[r²SCAN+U] β-Cu3Fe4O24V6: conventional cell volume = 459.2 Å³, number of formula units Z = 1, volume per atom = 12.41 Å³
[PET-OMat (a learned potential that was trained on PBE), at its own relaxed structure and not DFT's] RhSi in P21/c: cell volume = 107.8 Å³, number of atoms in the cell = 8, volume per atom = 13.47 Å³
[MACE-MPA-0 (machine-learned potential)] Ba2HfSi2O8 in P4bm: conventional cell volume = 409.9 Å³, number of atoms in the cell = 26
[SevenNet-0 (machine-learned potential)] rock-salt AsEr: cell volume V = 192.4 Å³, number of formula units Z = 4
[HSE06] Au3BaPt2 in Cmmm: volume of the unit cell (12 atoms) = 251.6 Å³
[MACE-MPA-0 (machine-learned potential)] AlCd2 in I4/mmm: volume of the conventional unit cell (Z = 2) = 129.5 Å³
[MACE-MPA-0 (machine-learned potential)] Ba2GaO6Ru in Fm-3m (remark: not the ground state): unit cell volume (Z = 4) = 529.7 Å³
[PBEsol+U] MgZn3Se4 in Pm: unit cell volume = 183.9 Å³, number of atoms in the cell = 8, volume per atom = 22.99 Å³
[GFN1-xTB (tight binding)] wurtzite BP: volume of the unit cell (4 atoms) = 47.93 Å³
[PBEsol] ferroelectric LiNbO3 in R3c: volume of the unit cell (hexagonal axes) = 314.5 Å³, number of formula units Z = 6
[rev-vdW-DF2] FeB-type HfSi in Pnma: cell volume V (Z = 4) = 135.8 Å³
[r²SCAN] Hg2MnTh6 in P-62m: unit-cell volume = 253.0 Å³, number of atoms in the cell = 9